Computed values

Compound, Symmetry, Functional, Result
orthorhombic K2TeI2Br2, "Pmmn, No. 59", PET-OMAD-S (machine-learned potential), volume of the unit cell 536.6 Å³; number of formula units Z 2
orthorhombic LiAu2PS4, "I222, No. 23", r2SCAN+D4, volume of the conventional unit cell (16 atoms) 332.8 Å³
cubic CaUF6, "Fm-3m, No. 225", r2SCAN+U, cell volume (Z = 4) 701.1 Å³
FePt3Cd2, P4/mmm, SOGGA, cell volume V 92.59 Å³; number of formula units Z 1
trigonal Mo2Se3Te, "P3m1, No. 156", PET-OMat-S+D3(BJ) (machine-learned potential), unit cell volume (6 atoms) 124.8 Å³; volume per atom 20.80 Å³
hexagonal Sc3Hf2Ga3, "P63/mcm, No. 193", r2SCAN, unit cell volume (16 atoms) 327.5 Å³; volume per atom 20.47 Å³
triclinic zinc monoarsenide (ZnAs), "P-1, No. 2", PET-OMat-S (machine-learned potential), cell volume 86.74 Å³; number of atoms in the cell 4
orthorhombic nitrogen oxide trifluoride (NOF3), "Pnma, No. 62", r2SCAN+D4, unit cell volume 269.0 Å³; number of formula units Z 4; volume per atom 13.45 Å³
TiN, F-43m, SevenNet-0 (machine-learned potential), volume of the unit cell (Z = 4) 97.71 Å³
tetragonal aluminium phosphide (AlP), "P42/mnm, No. 136", PBEsol, volume of the unit cell 171.5 Å³; number of atoms in the cell 8
orthorhombic Fe4Pd3Pt2, "Imm2, No. 44", EAM (force field), unit cell volume 236.7 Å³; number of formula units Z 2; volume per atom 13.15 Å³
orthorhombic Sc2CuS, "Cmcm, No. 63", PBEsol, cell volume 275.4 Å³; number of formula units Z 4
chalcopyrite copper aluminium diselenide, "I-42d, No. 122", r2SCAN+rVV10, unit cell volume 341.8 Å³; number of formula units Z 4
trigonal Cu4InGa3O8, "P-3m1, No. 164", PBE, volume of the conventional unit cell 194.1 Å³; number of formula units Z 1
body-centered cubic vanadium, -, PBE+D3, cell volume V (2 atoms) 25.70 Å³
tetragonal Sr2SnTiO6, "P4/mmm, No. 123", PBE, unit cell volume (Z = 1) 132.4 Å³
CaF2-type nickel disilicide, -, SCAN, unit cell volume 155.7 Å³; number of formula units Z 4; volume per atom 12.97 Å³
Li2LaTcN4, Pmn21, r2SCAN, volume of the unit cell (16 atoms) 206.7 Å³
tetragonal Ga4AsSb3, "I-42m, No. 121", PBEsol, unit cell volume 433.3 Å³; number of atoms in the cell 16; volume per atom 27.08 Å³
orthorhombic Ga3P2As, "Imm2, No. 44", PBEsol+D3, unit cell volume 251.7 Å³; number of formula units Z 2; volume per atom 20.98 Å³
rhombohedral GaAlPSb, "R3m, No. 160", PBE, cell volume (hexagonal axes) 301.7 Å³; number of formula units Z 3
monoclinic platinum diselenide (PtSe2), "C2/m, No. 12", HSE06+D3, cell volume V 260.2 Å³; number of atoms in the cell 12
orthorhombic Ca2MoO4, "Pbca, No. 61", r2SCAN, volume of the unit cell 366.5 Å³; number of formula units Z 4
cubic Au3NbSe4, "P-43m, No. 215", PET-MAD-S 1.6 (machine-learned potential), cell volume (8 atoms) 216.5 Å³
tetragonal TiNb7, "P4/mmm, No. 123", PBEsol, unit-cell volume (Z = 1) 138.6 Å³
monoclinic Bi2Sb2Se3Te3, "Pm, No. 6", PET-MAD-S 1.6+D3(BJ) (machine-learned potential), cell volume 307.1 Å³; number of formula units Z 1
AgLa3Y2, P4/mmm, PBEsol, unit-cell volume 185.4 Å³; number of atoms in the cell 6
rhombohedral Fr3K2AgSb2, "R-3m, No. 166", PET-MAD-S 1.6 (machine-learned potential), conventional cell volume (hexagonal axes) 1016 Å³; number of formula units Z 3; volume per atom 42.33 Å³
rhombohedral LuTlSe2, "R-3m, No. 166", AM05, cell volume V (hexagonal axes) 330.1 Å³; number of formula units Z 3
hexagonal SnSiC2, "P63mc, No. 186", revPBE+D3, unit cell volume (8 atoms) 105.8 Å³; volume per atom 13.22 Å³
cubic MoSI, "F-43m, No. 216", r2SCAN, unit cell volume 1148 Å³; number of formula units Z 16
orthorhombic ScBSb2, "Amm2, No. 38", SevenNet-0 (machine-learned potential), conventional cell volume 689.1 Å³; number of atoms in the cell 32